Simulation summary

We ran DFT-r2SCAN on Ti2ZnN (Cmcm) and found that its 3d orbital population per Ti atom (occupied states) is 2.8, its occupied Ti 3d band center relative to the Fermi level is -2.43 eV, its 3d orbital population per Zn atom (occupied states) is 9.9, its occupied Zn 3d band center relative to the Fermi level is -7.33 eV, its 2p orbital population per N atom (occupied states) is 4.1 and its occupied N 2p band center relative to the Fermi level is -5.60 eV.

We ran r2SCAN+D3(BJ) on the point defect V(O)[0] in AsOF (Pna21) (supercell of 24 atoms) and found that its average displacement of first-nearest-neighbor atoms away from the defect site is -0.275 angstrom and its greatest distance moved by any host atom is 0.654 angstrom.

We ran r2SCAN+U on V3Si2O8 (Pc) and found that its elastic modulus c44 is 93.1 GPa, its elastic modulus c55 is 92.3 GPa, its elastic modulus c66 is 100 GPa, its elastic modulus c15 is -1.0 GPa, its elastic modulus c25 is 2.8 GPa and its elastic modulus c35 is 17.1 GPa.

When CsFeF4 (P4/nmm) is calculated with r2SCAN+U, the calculated minimum direct energy gap is 3.58 eV.

We ran rVV10 on In2GaAl3Se3S3 (P31m) and found that its bulk modulus is 31 GPa.

We ran DFT-r2SCAN on the (001) facet of MoTc2B (Cmcm) and found that its surface energy γ is 3.40 J/m^2.

When graphite (carbon) (P63/mmc) is calculated with r2SCAN+rVV10, the electronic density of states at the Fermi level N(EF) is 0.004 per eV per atom.

We ran r2SCAN+rVV10 with HSE06 band edges on the point defect Al(Mg) in BaCaMgSbP (Cmc21) (growth conditions giving the lowest defect formation energy) and found that its defect formation enthalpy with the Fermi energy at midgap is 0.25 eV.

When La4NiRh2 (Fdd2) is calculated with DFT-r2SCAN, the calculated energy band gap is 0.00 eV.

When NaNbSeS (P63mc) (at 600 K) is calculated with DFT-r2SCAN, the v_median of heat carriers along the axis of largest κ is 2.3 km s⁻¹ and the κ-weighted median phonon lifetime for transport along the most conductive direction is 5.2 ps.

When B1 strontium oxide (uniaxial strain ε = -1.6% along [111]) is calculated with M05, the calculated energy band gap is 6.03 eV. When unstrained SrO (Fm-3m) is measured, the band gap is 5.8 eV.

When K3AgS2 (R-3c) is calculated with r2SCAN+rVV10, the in-plane (ab) hole effective mass is 19 m_e and the mh* (∥ c) is 3.8 m_e.

When MgAl2C2 (10-11) [P-3m1] with a calcium fluoride (111) [Fm-3m] overlayer, fit 2 is calculated with r2SCAN+rVV10, the interface separation energy is 0.702 J/m^2, the smallest cross-interface atomic separation is 1.86 angstrom and the interface dipole is -1.23 eV.

We ran DFT-r2SCAN on SrSi8 (R-3m) and found that its bulk modulus is 81 GPa.

When BaSrPCl (R3m) is calculated with TM (remark: doubtful), the mh* (harmonic average over directions) is 0.920 m_e.

When C11H6O4 (P-1) is calculated with r2SCAN+rVV10, the elastic modulus c11 is 35.7 GPa, the elastic modulus c12 is 9.3 GPa, the elastic modulus c13 is 11.8 GPa, the elastic modulus c22 is 18.3 GPa, the elastic modulus c23 is 12.3 GPa and the elastic modulus c33 is 28.1 GPa.

We ran DFT-r2SCAN on tetragonal thulium pyrogermanate and found that its Tm c-axis RMS displacement at 298 K is 0.063 angstrom, its r.m.s. amplitude of thermal vibration of Tm transverse to the c-axis at T = 298 K is 0.063 angstrom, its Ge c-axis RMS displacement at 298 K is 0.068 angstrom, its r.m.s. amplitude of thermal vibration of Ge transverse to the c-axis at T = 298 K is 0.060 angstrom, its O c-axis RMS displacement at 298 K is 0.086 angstrom and its r.m.s. amplitude of thermal vibration of O transverse to the c-axis at T = 298 K is 0.088 angstrom.

We ran r2SCAN+rVV10 on Sc2SnSiSe6 (P-1) and found that its formation enthalpy is -1.21 eV atom⁻¹.

When Rh3IrAl4 (P4/mmm) (2.5 GPa) is calculated with DFT-HSE06, the density of states within about 0.2 eV of the Fermi energy is 0.158 states/eV per atom.

We ran DFT-PBEsol on UFeGa (P-62m) and found that its net magnetic moment μ is 0.13 μB per atom.

When PdPtAuCu2 (Cm) (2.5 GPa) is calculated with DFT-r2SCAN, the cell length a is 8.310 angstrom, the unit-cell parameter b is 3.912 angstrom, the c-axis lattice parameter is 5.808 angstrom, the mass per unit volume is 14.77 g cm⁻³, the mean distance to the closest neighbouring atom is 2.614 angstrom and the smallest first-neighbour distance of platinum is 2.609 angstrom.

When Gd2CI2 (P-3m1) is calculated with r2SCAN+rVV10, the mean Bader charge on gadolinium atoms is 1.73 e, the mean Bader charge on carbon atoms is -2.15 e and the mean Bader charge on iodine atoms is -0.65 e.

We ran MACE-MPA-0 (machine-learned potential) on a neutral Mg vacancy (site 2 of 4) in Mg7CuO8 (P4/mmm) (64-atom cell, from the pure elements) and found that its energy of formation is 5.61 eV.

When NaCeS2 (R-3m) is calculated with DFT-r2SCAN, the G is 26.4 GPa, the E is 65.5 GPa, the Poisson coefficient is 0.24, the mass per unit volume is 3.79 g cm⁻³, the bulk modulus of elasticity is 40.5 GPa and the universal elastic anisotropy index is 0.38.

We ran DFT-r2SCAN on the (111) facet of CaCuGe2 (Cmcm) and found that its WF is 3.69 eV.

We ran DFT-HSE06 on SrPbSiO4 (P212121) and found that its electronic part of the relative permittivity (εel) is 3.70, its refractive index (RI) is 1.92, its Δn is 0.031, its sub-bandgap reflectance is 0.100 and its electronic polarisability is 11.6 Å³ per formula unit.

We ran HSEsol on MgZn2Te3 (Cc) and found that its formation enthalpy is -0.72 eV atom⁻¹.

We ran r2SCAN+U on AgFeF4 (Cmcm) (remark: without LO-TO splitting) and found that its highest phonon wavenumber at q = 0 (without LO–TO splitting) is 554 cm⁻¹.

We ran DFT-r2SCAN on Sc8SbAs3Te4 (R-3m) and found that its elastic modulus c11 is 137 GPa, its elastic modulus c12 is 38.6 GPa, its elastic modulus c13 is 49.4 GPa, its elastic modulus c33 is 124 GPa, its elastic modulus c44 is 58.4 GPa and its elastic modulus c14 is -15.9 GPa.

When the (011) facet of TiNbOs (Cmcm) is calculated with DFT-r2SCAN, the WF is 3.84 eV.

We ran r2SCAN+rVV10 on TlSeS (C2) and found that its distance to the convex hull is 40 meV atom⁻¹, its cohesive energy per atom is 2.92 eV atom⁻¹, its mass per unit volume is 6.51 g cm⁻³ and its ΔHf (incl. SOC) is -0.160 eV atom⁻¹.

When delta-molybdenum mononitride (P63mc) is calculated with revPBE, the net magnetic moment μ is 0.00 μB per atom.